Simulation summary

| crystal | symmetry | theory | result |
|---|---|---|---|
| SnSi4 | Imma | GFN1-xTB (tight binding) | unit-cell volume 474.5 Å³; number of atoms in the cell 20 |
| SnC (tin carbide) | #186 | PET-OMat-S (machine-learned potential) | cell volume V 131.2 Å³; number of formula units Z 4 |